DFT results

## Ti6MnIr5 (Cmmm), 193Ir Mössbauer spectrum
r²SCAN results
mean isomer shift against Ir metal: 1.50 mm/s

## NiRuIr$_6$ (P4/mmm), Mössbauer signal from 193Ir nuclei
r²SCAN results
mean isomer shift against Ir metal: 0.38 mm/s

## La$_2$Ir$_3$CuAs$_4$ (P-4m2), Mössbauer signal from 193Ir nuclei
r²SCAN results
mean isomer shift against Ir metal: -0.18 mm/s

## La$_5$MgIr$_3$O$_{16}$ (P-1), Mössbauer signal from 193Ir nuclei
r²SCAN results
mean isomer shift against Ir metal: 0.06 mm/s

## Sr$_2$Ir$_3$Al$_9$ (C2/c), Mössbauer signal from 193Ir nuclei
r²SCAN results
mean isomer shift against Ir metal: 0.45 mm/s

## Mg$_2$Ir$_5$B$_2$As (P4/mbm), Mössbauer signal from 193Ir nuclei
r²SCAN results
mean isomer shift against Ir metal: -0.60 mm/s